First-principles data

r2SCAN+rVV10 run on La3Sb2Se (P-3m1, trigonal) finished: mean La Bader volume = 24.2 Å³, mean Sb Bader volume = 43.6 Å³, mean Se Bader volume = 35.3 Å³
DFT-r2SCAN run on Sc3Mn2PdGe3 (scandium manganese palladium germanide) (Amm2, orthorhombic) finished: mean Sc Bader volume = 11.4 Å³, mean Mn Bader volume = 14.9 Å³, mean Pd Bader volume = 20.9 Å³, mean Ge Bader volume = 23.5 Å³